DFT results

* (0 1 0)-oriented orthorhombic HfTi2N surface (No. 65), terminated by Ti over HfN: r²SCAN electron work function 3.42 eV
* (0 1 1)-oriented orthorhombic Ba3Al2Ge2 surface (No. 71), terminated by half a plane of Ba over Ba and Ge: r²SCAN electron work function 2.09 eV
* (1 0 0)-oriented orthorhombic Ba3Ge5 surface (No. 63): r²SCAN electron work function 2.18 eV
* monoclinic ScTeSe4 (No. 12), two-dimensional (2D) nanosheet, 3L: r2SCAN+rVV10 (remark: doubtful: the cells may differ in a second way, such as a distortion that only some of them made, so their differences needn't come from the stated change) electron work function 5.99 eV
* (1 0 3)-oriented tetragonal YbPd2Ge2 surface (No. 139), terminated by Pd over Ge: r²SCAN electron work function 4.18 eV
* (1 1 1)-oriented cubic NiGaCr4Se8 surface (No. 216), terminated by Cr over Ni: r²SCAN electron work function 3.92 eV
* (2 0 -1)-oriented monoclinic La2NiCu2 surface (No. 12), NM calculation: r²SCAN electron work function 2.73 eV
* (1 0 0)-oriented cubic ThNiSn surface (No. 216), NM calculation: r²SCAN electron work function 3.61 eV